Simulation summary

formula; symmetry; case; functional; remark; result
YbSe4Cl6; P-1, #2; -; r²SCAN+rVV10; -; "shortest Se–Se distance 2.34 angstrom; Se–Cl nearest-neighbor distance 2.53 angstrom; Yb–Cl nearest-neighbor distance 2.58 angstrom"
β-YF3-type YF3(010) with an In(101) overlayer; -; -; r²SCAN+rVV10; this method failed a lab check: a work of adhesion's change between two substrates; "ideal work of separation 0.26 J/m^2; work of adhesion (lesser of the work of separation and twice the metal surface energy) 0.26 J/m^2; wetting angle θ 119 deg"
zinc-blende SiGe; F-43m; B on Si's site next to interstitial F, an ordered alloy; r2SCAN; B_Si–F_i can rearrange into a lower defect; metastable (1-/2-) defect level above the top of the valence band 0.40 eV
R-3m LaCuO2(01-12) on P-4m2 AlInP2(100) [zincblende (110)]; -; -; r²SCAN+rVV10; -; "ideal work of separation 0.87 J/m^2; shortest nearest-neighbour distance across the interface 1.76 angstrom; dipole potential step across the interface -1.42 eV"
KSr4B3O9; Ama2, #40; p-type transport; r²SCAN+SOC; The holes are so heavy that they may hop rather than move in bands, which the calculation assumes; "Seebeck coefficient (1e+18 cm⁻³ doping, 300 K) 708 uV/K; Seebeck coefficient (1e+19 cm⁻³ doping, 300 K) 510 uV/K; Seebeck coefficient (1e+20 cm⁻³ doping, 300 K) 312 uV/K; Seebeck coefficient (1e+21 cm⁻³ doping, 300 K) 120 uV/K"
K3AlSe3; P21/c; -; HSE06; -; "computed min. direct gap 3.68 eV; computed SOC-corrected band gap 3.50 eV"
Cu3RbSe2; P-3m1, #164; -; HLE17; -; computed lowest direct band-gap energy E_dir 2.950 eV
BiGa2Sr6; Immm, #71; -; r2SCAN; -; electronic DOS at the Fermi energy 0.48 per eV per atom
Ti2GeO6; Ibam, #72; -; r²SCAN shifted to the HSE06 gap; -; "refractive index along the a axis at 589 nm 1.79; refractive index at 589 nm for light polarized along b 1.79; real part of the refractive index for E ∥ c at 589 nm 1.76"
Rb3CsBr4; Pm-3m, #221; -; r²SCAN+rVV10; -; volume 42.1 Å³/atom
LaCoBN; P4/nmm; -; r2SCAN; -; volume 12.8 Å³/atom
CrCo2Ge; P4/mmm, #123; -; r2SCAN; -; volume 11.6 Å³/atom
AuLaO3; Pbcm, #57; -; r2SCAN; -; "RMS atomic displacement (O, a axis, 298 K) 0.091 angstrom; b-axis RMS displacement of O at 298 K 0.089 angstrom; root-mean-square displacement of oxygen along the c axis at 298 K 0.079 angstrom"
CaMn3P4O14; P21/c, #14; -; r²SCAN+U; -; second-order elastic constant C46 -5.5 GPa
In4Pd; P4/mmm, #123; -; r2SCAN; -; "V_zz at the Pd nucleus 0.95 ×10²¹ V/m²; EFG asymmetry (Pd) 0.00; magnitude of the Pd quadrupole coupling constant 15.1 MHz; highest nuclear quadrupole resonance frequency of palladium 4.53 MHz; V_zz at the In nucleus 11.9 ×10²¹ V/m²; EFG asymmetry (In) 0.26"
CuYSrS3; P21/m, #11; -; r2SCAN; -; "ω_max 326 1/cm; highest long-wavelength LO phonon frequency ω_LO 324 1/cm; centroid of the phonon DOS 178 1/cm; Debye temperature Θ_D based on the mean phonon frequency ⟨ω⟩ 341 K; widest phononic band gap 0 1/cm; phonon zero-point energy E_ZP 33.1 meV per atom"